When tetragonal CdGeK<sub>2</sub>Te<sub>4</sub> (I-42m) is calculated with r2SCAN+rVV10, the formation energy is -0.73 eV per atom. We ran DFT (r2SCAN) on orthorhombic F<sub>5</sub>Pb<sub>2</sub>Rb (Immm) and found that its formation energy is -2.60 eV per atom. We ran r2SCAN with HSE06 band edges on Li in an interstitial position in smithsonite (CO<sub>3</sub>Zn) (R-3c) (remark: further charges may be stable) and found that its emission width at 300 K (hole capture at charge 0) is 1.09 eV. When a Li dopant on a Ca site in barytocalcite Ba<sub>0.5</sub>Ca<sub>0.5</sub>CO<sub>3</sub> (in the growth environment that most promotes this defect) is calculated with r2SCAN with HSE06 band edges (remark: further charges may be stable), the formation energy with Fermi level at valence band top (charge 0) is 1.09 eV and the formation energy with Fermi level at valence band top (charge -1) is 2.72 eV. We ran r2SCAN with HSE06 band edges on F on Se's site in AgGa3As2Se2 (P-4m2) (in the growth that favours it most) and found that its formation energy with Fermi level in mid gap is 1.45 eV. When an iron-for-dysprosium substitution in AgDy3GeS7 (P6_3) is calculated with r2SCAN with HSE06 band edges, the zero phonon line (electron capture at charge 0) is 1.95 eV, the relaxation energy (electron capture at charge 0) is 0.37 eV, the mean phonon energy (electron capture at charge 0) is 26 meV, the lower bound on the Huang Rhys factor (electron capture at charge 0) is 14.2, the classical barrier to nonradiative capture (electron capture at charge 0) is 1.69 eV and the emission peak if radiative (electron capture at charge 0) is 1.58 eV. When a vacancy on the O sublattice in pyrochlore Hf<sub>2</sub>La<sub>2</sub>O<sub>7</sub> (Fd-3m) (48f site, fractional coordinates 0.42, 0.12, 0.12) is calculated with r2SCAN with HSE06 band edges (remark: further charges may be stable), the zero phonon line (hole capture at charge +1) is 3.69 eV, the relaxation energy (hole capture at charge +1) is 1.09 eV, the mean phonon energy (hole capture at charge +1) is 49 meV, the lower bound on the Huang Rhys factor (hole capture at charge +1) is 22.1, the classical barrier to nonradiative capture (hole capture at charge +1) is 1.54 eV and the emission peak if radiative (hole capture at charge +1) is 2.60 eV. We ran r2SCAN+U on CaAg2CoF6 (P21/c) and found that its shear modulus is 22.6 GPa, its Young's modulus is 62.1 GPa, its Poisson ratio is 0.37, its density is 5.17 g/cm³, its hydrostatic bulk modulus is 82.6 GPa and its universal anisotropy index is 0.40. When a film of K (110) on LiF (110) (rock salt structure) is calculated with r2SCAN+rVV10 with HSE06 band edges, the electron barrier is 3.78 eV. When Pa3SiN6 (Cmc21) is calculated with DFT (r2SCAN), the net spin moment (with spin-orbit coupling) is 0.93 μB per formula unit. We ran r2SCAN+rVV10 shifted to the HSE06 gap on KScIn2Cl6 (R-3) and found that its refractive index at 589 nm (across c) is 1.97 and its refractive index at 589 nm (along c) is 1.99. When orthorhombic CuGd<sub>2</sub>RbS<sub>4</sub> (Cmcm) is calculated with DFT (r2SCAN), the hole mass (along a) is 0.67 m_e, the hole mass (along c) is 2.4 m_e and the hole mass (along b) is 9.5 m_e. When cubic Ca<sub>3</sub>Co<sub>2</sub>Ge<sub>3</sub>O<sub>12</sub> (Ia-3d) is calculated with r2SCAN+U, the density is 4.63 g/cm³ and the energy above competing phases is 0 meV/atom. We ran DFT (r2SCAN) on orthorhombic B<sub>2</sub>Fe (Pmmn) and found that its net magnetic moment is 0.00 μB per atom. We ran DFT (r2SCAN) on monoclinic InMg<sub>2</sub>Pt<sub>2</sub> (C2/c) and found that its states at the Fermi level per eV per atom of its element (Pt 5d) is 0.16, its states at the Fermi level per eV per atom of its element (In 5s) is 0.053 and its states at the Fermi level per eV per atom of its element (In 5p) is 0.51. We ran HISS on Ca3ZrTiRuO9 (Amm2) and found that its largest spin moment on one atom is 1.367 μB. We ran DFT (r2SCAN) on monoclinic BiInO<sub>6</sub>Sb<sub>2</sub> (Pc) and found that its volume is 18.1 Å³ per atom. We ran DFT (r2SCAN) on monoclinic CeRuSi<sub>2</sub> (P2<sub>1</sub>/m) and found that its mean Bader charge (Ce) is 1.47 e, its mean Bader charge (Ru) is -1.22 e and its mean Bader charge (Si) is -0.13 e. We ran DFT (r2SCAN) on cubic Ba<sub>2</sub>H<sub>6</sub>Ru (Fm-3m) (at 300 kelvin) and found that its median speed (heat carriers) is 2.2 km/s. We ran DFT (r2SCAN) on rhombohedral MgS<sub>8</sub>Ti<sub>3</sub>Zr (R-3m) and found that its nearest neighbours (Ti–S) is 2.44 Å, its nearest neighbours (Zr–S) is 2.54 Å and its nearest neighbours (Mg–S) is 2.56 Å. When monoclinic Br<sub>6</sub>Cs<sub>2</sub>FrK<sub>3</sub> (C2/m) is calculated with DFT (r2SCAN), the hole mass (harmonic mean over directions) is 1.563 m_e, the highest zone-centre vibration of the computed cell is 118.4 cm⁻¹ and the energy of mixing from FrKBr2 and CsKBr2 in the R-3m structure is 0.457 meV/atom. We ran DFT (r2SCAN) on Y3BiS6 (P21/m) and found that its strongest infrared line is 162 cm-1, its strongest infrared line's intensity is 1435 km/mol, its total infrared intensity is 6695 km/mol and its highest polar longitudinal frequency is 349 cm-1. When triclinic MgNb<sub>4</sub>O<sub>10</sub> (P1) (at 600 kelvin) is calculated with DFT (r2SCAN), the cubic forces at classical thermal displacements percent of harmonic is 21, the four phonon percent of heat carrying phonons scattering is 8 and the tunnelling percent of conductivity is 22. We ran DFT (r2SCAN) on non-crystalline Ge<sub>32</sub>Se<sub>63</sub>S<sub>5</sub> (remark: a learned potential made the glass) and found that its static dielectric constant is 7.982.